DFT results

Zr3Mn2Ni4 (space group P-1) by r2SCAN → cell volume V 264.1 Å³, number of atoms in the cell 18
ZrAuIn2 (space group P4/mmm) by LDA → cell volume V 78.27 Å³, number of formula units Z 1
MnTi3N4 (space group I4/mmm) by r2SCAN → cell volume V 151.8 Å³, number of atoms in the cell 16
In3TiSn2O6 (space group C2/c) by MACE-MPA-0 (machine-learned potential) → cell volume V (Z = 4) 760.6 Å³